We ran r2SCAN meta-GGA on half-Heusler PtTbSb (evaluated at temperature T = 300 K) and found that its median heat-carrier MFP is 22 nm, its median speed of heat-carrying phonons is 1.8 km s⁻¹ and its κ-weighted median phonon relaxation time is 11 ps. When a P63/mmc Ti3Al(10-10)/P63mc MgTe(10-10) junction is calculated with r2SCAN+rVV10, the shortest distance across the interface is 2.61 Å and the potential step due to the interface dipole is -1.01 eV. When intermetallic La3Rh3Bi4 (space group I-43d, cubic) is calculated with r2SCAN+rVV10, the DOS at E_F is 0.73 per eV per atom. When BaSi2As2 (space group P42mc, tetragonal) is calculated with r2SCAN meta-GGA, the mean static relative permittivity ε_s is 16.6, the average polar phonon energy is 18 meV and the mean phonon frequency is 25 meV. When K2Sn5Cl12 (potassium tin chloride) (space group C2/m, monoclinic) is calculated with r2SCAN+rVV10, the formation energy per atom is -1.40 eV per atom. When BaNiSb2 (barium nickel antimonide) (space group Fmm2, orthorhombic) is calculated with r2SCAN+rVV10, the Ni quadrupolar coupling magnitude is 0.761 MHz and the max. NQR freq. (Ni) is 0.399 MHz. We ran r2SCAN+SOC on CsBi(SeO4)2 (space group R-3) and found that its VB spin splitting is 0.00 meV, its α (VB spin splitting) is 0.00 eV Å, its conduction-band spin splitting is 0.00 meV and its conduction-band spin-splitting coefficient α is 0.00 eV Å. We ran r2SCAN with HSE06 band edges on Lu3Si5 on Si(111), with segregated Ga (remark: this method failed its lab check) and found that its barrier height Φ_Bn is 0.65 eV and its barrier height Φ_Bp is 0.47 eV. We ran r2SCAN meta-GGA on CaY3Mg2 (space group P4/mmm) and found that its worst-axis ρ_0λ is 34.8 ×10⁻¹⁶ Ω m². When intermetallic BaAg5 (space group P6/mmm, hexagonal) is calculated with HSEsol+SOC, the density of states within about 0.2 eV of the Fermi energy is 0.471 states/eV per atom. When a (1 1 0) slab of AlSnF5 (aluminum tin fluoride) (space group Immm, orthorhombic) is calculated with r2SCAN+rVV10, the surface energy γ is 0.28 J m⁻². We ran r2SCAN meta-GGA on CuSO4 (space group C2/c, monoclinic) and found that its average phonon frequency of the Cu atoms is 203 cm^-1, its average phonon frequency of the S atoms is 674 cm^-1 and its average phonon frequency of the O atoms is 525 cm^-1. When Pt2Si on BP(110) is calculated with r2SCAN meta-GGA, the specific interfacial energy is 1.47 J m⁻². When intermetallic Ti3Pd2Pt (space group P4/mmm, tetragonal) is calculated with r2SCAN meta-GGA, the plasma frequency is 4.63 eV, the √⟨v_F²⟩ is 4.13 ×10⁵ m/s, the figure of merit ρ_0λ is 9.97 ×10⁻¹⁶ Ω m², the minimum plasma frequency is 4.57 eV, the maximum Drude plasma frequency is 4.75 eV and the ρλ product along the best axis is 9.92 ×10⁻¹⁶ Ω m². When intermetallic YHfPt6 (space group P4/mmm, tetragonal) is calculated with r2SCAN meta-GGA, the volumetric mass density is 17.93 g/cm³, the energy relative to the most stable decomposition products is -4 meV atom⁻¹ and the density of states at the Fermi energy is 0.41 per eV per atom. When RbMnPuBr6 (rubidium manganese plutonium bromide) (space group P-31c, trigonal) is calculated with r2SCAN+U, the atomic volume is 38.2 A^3/atom. We ran r2SCAN meta-GGA on LaNi9Si2 (lanthanum nickel silicide) (space group I41/amd, tetragonal) and found that its formation energy per atom is -0.43 eV per atom. When a Pm-3m ScRh3(100)/Fm-3m Al(100) junction, fit 2 is calculated with r2SCAN+rVV10, the work of separation W_sep is 6.32 J m⁻², the shortest distance across the interface is 2.49 Å and the ΔΦ (ScRh3 relative to Al) is 0.655 eV. We ran DFT (PBEsol) on a free-standing 2D crystal of ordered W0.5Mo0.5S1.5Se0.5 (uniaxial strain of -2% in the sheet plane, transverse to the shortest primitive vector) and found that its theoretical direct gap E_g,dir is 1.716 eV. When Pb4La3BiO14 (lead lanthanum bismuth oxide) (space group C2, monoclinic) is calculated with r2SCAN meta-GGA, the electric field gradient (EFG) V_zz at bismuth nuclei is 17.9 ×10²¹ V/m², the EFG asymmetry parameter η at the Bi site is 0.12, the Bi quadrupolar coupling magnitude is 183 MHz and the max. NQR freq. (Bi) is 30.5 MHz. When Ni substituting for Al in YScPt4Al2 (space group P-6m2) (1 in 8) is calculated with r2SCAN meta-GGA (remark: doubtful), the energy of substitution is 1.97 eV. We ran r2SCAN meta-GGA on Ge(111) covered by Hf2Ga3 and found that its specific interfacial energy is 0.91 J m⁻². When Cs3ThF7 (cesium thorium fluoride) (space group Cm, monoclinic) is calculated with r2SCAN meta-GGA, the average net Bader charge per Cs atom is 0.92 e, the average net Bader charge per Th atom is 2.99 e and the average net Bader charge per F atom is -0.82 e. When C14H14O2S2 (space group P-1, triclinic) is calculated with r2SCAN+rVV10, the G is 4.8 GPa, the E is 12.8 GPa, the Poisson coefficient is 0.33, the volumetric mass density is 1.49 g/cm³, the bulk modulus is 11.5 GPa and the universal anisotropy is 9.6.